Simulation summary

According to optB88-vdW, monoclinic GaAlSb₂O₈ in #8 has a cell volume V of 309.7 Å³ and a number of atoms in the cell of 24.
At the PET-MAD-S 1.6 (machine-learned potential) level, rhombohedral SrBaNCl in #160 shows a cell volume V (hexagonal axes, Z = 3) of 305.4 Å³.